Calculated properties

Calculations on rhombohedral PbMnF6 (space group R-3m, rhombohedral) with N12 yield a volume of the conventional unit cell (hexagonal axes) of 302.9 Å³ and a number of atoms in the cell of 24.

With PET-OMat-S (machine-learned potential), we obtain for trigonal Sc3YAl8 (space group P3m1, trigonal) a volume of the conventional unit cell of 225.1 Å³ and a number of atoms in the cell of 12.

With revPBE, we obtain for K4Ge(P2S6)2 (space group C2/c) (remark: it relaxed far from the starting structure) a volume of the conventional unit cell (Z = 4) of 2895 Å³.

Calculations on rhombohedral LaGe3 (space group R-3m, rhombohedral) with r²SCAN yield a volume of the conventional unit cell (hexagonal axes) of 790.6 Å³, a number of formula units Z of 9 and a volume per atom of 21.96 Å³.

Calculations on Sr2NCl (space group R-3m) with optB86b-vdW yield a volume of the conventional unit cell (hexagonal axes, 12 atoms) of 272.0 Å³.

Calculations on tetragonal AgCd2GaTe4 (space group I-42m, tetragonal) with MS1 yield a volume of the conventional unit cell of 522.4 Å³, a number of atoms in the cell of 16 and a volume per atom of 32.65 Å³.

With r²SCAN, we obtain for InAl2Ga2BP6 (space group Cm) a volume of the conventional unit cell of 472.6 Å³ and a number of formula units Z of 2.

Calculations on orthorhombic TaW3Mo4 (space group Pmmm, orthorhombic) with EAM (force field) yield a volume of the conventional unit cell of 128.7 Å³, a number of formula units Z of 1 and a volume per atom of 16.08 Å³.

With MACE-MPA-0 (machine-learned potential), we obtain for monoclinic Ag2Cu3Al2 (space group C2/m, monoclinic) a volume of the conventional unit cell (14 atoms) of 200.9 Å³.

With r²SCAN, we obtain for tetragonal TiSi2O6 (space group I-42d, tetragonal) a volume of the conventional unit cell of 639.4 Å³ and a number of atoms in the cell of 36.

With LDA, we obtain for orthorhombic Mg4Al (space group Immm, orthorhombic) a volume of the conventional unit cell (Z = 2) of 202.8 Å³.

With GFN1-xTB (tight binding), we obtain for monoclinic NbW3S4Se4 (space group Pm, monoclinic) a volume of the conventional unit cell (12 atoms) of 210.6 Å³.

With r2SCAN+rVV10, we obtain for monoclinic ZnSiAsP (space group Cc, monoclinic) a volume of the conventional unit cell of 319.4 Å³, a number of formula units Z of 4 and a volume per atom of 19.96 Å³.

Calculations on Nb6CN5 (space group P2/m) with PET-OMat-S (machine-learned potential) yield a volume of the conventional unit cell (Z = 1) of 134.0 Å³.

With PBEsol, we obtain for monoclinic TiWAlSn3 (space group Cc, monoclinic) a volume of the conventional unit cell (24 atoms) of 481.7 Å³.

With PBEsol, we obtain for YAuSTe (space group R-3m) a volume of the conventional unit cell (hexagonal axes) of 587.5 Å³ and a number of atoms in the cell of 24.